Simulation summary

1. Cs4Cd2SnSi in Amm2, no. 38: DFT (r2SCAN) unit cell volume 703.7 Å³, number of formula units Z 2, volume per atom 43.98 Å³
2. In4GaP2Sb3 in R3m, no. 160: DFT-LDA unit cell volume (hexagonal axes) 866.4 Å³, number of formula units Z 3, volume per atom 28.88 Å³
3. Sn4CSi3 in Amm2, no. 38: DFT (PBEsol) unit cell volume 383.3 Å³, number of atoms in the cell 16, volume per atom 23.96 Å³
4. YSnGe in P6_3/mmc, no. 194: PET-OMAD-S (machine-learned potential) unit cell volume (6 atoms) 144.1 Å³